Simulation summary

DFT-r2SCAN predicts that monoclinic VFe3Co2 [C2/m] has a distance between the nearest iron and cobalt atoms of 2.45 angstrom and a distance between the nearest vanadium and iron atoms of 2.46 angstrom.
r2SCAN+rVV10 gives Si(SO4)2 [R-3] a computed minimum direct band gap of 6.91 eV.
r2SCAN+SOC gives p-type conduction in monoclinic Sr5CaO6 [C2/m] a maximum PF/τ at 300 K of 43 ×10¹⁰ W/(m K² s), a maximum PF/τ at 600 K of 74 ×10¹⁰ W/(m K² s) and a maximum PF/τ at 900 K of 81 ×10¹⁰ W/(m K² s).
DFT-r2SCAN predicts that tetragonal CaYSn6 [P4/mmm] has a mean atoms-in-molecules (AIM) basin volume for Ca of 14.3 Å3, a mean atoms-in-molecules (AIM) basin volume for Y of 17.3 Å3 and a mean atoms-in-molecules (AIM) basin volume for Sn of 29.7 Å3.
r2SCAN+rVV10 gives orthorhombic CsHoZnSe3 [Cmcm] (temperature: 300 K) an a-axis phonon thermal conductivity κph of 2.7 W m⁻¹ K⁻¹, a b-direction phonon thermal conductivity kph of 0.70 W m⁻¹ K⁻¹ and a phonon thermal conductivity parallel to c of 1.5 W m⁻¹ K⁻¹.
DFT-HSE06 predicts that hexagonal ScCd2 [P6/mmm] has a near-Fermi-level density of states (DOS, window half-width ≈ 0.2 eV) of 0.620 states/eV per atom, an average vF of 5.899 10⁵ m/s, a VRH shear modulus G of 37.71 GPa, a VRH-averaged elastic modulus E of 95.07 GPa, a C11 of 134.2 GPa and a C12 of 44.27 GPa.
r2SCAN with HSE06 band edges predicts that a substitutional cobalt impurity at the hafnium site in orthorhombic RbLiHfS3 [Cmcm] (growth conditions giving the lowest defect formation energy) has a formation energy ΔEf with the Fermi level at the center of the bandgap of 1.53 eV.
DFT-r2SCAN gives the (100) surface of BaTa2O6 [Pbam] (ending in O over O and O, from the bulk band edges) a conduction band minimum below the vacuum level of 2.92 eV.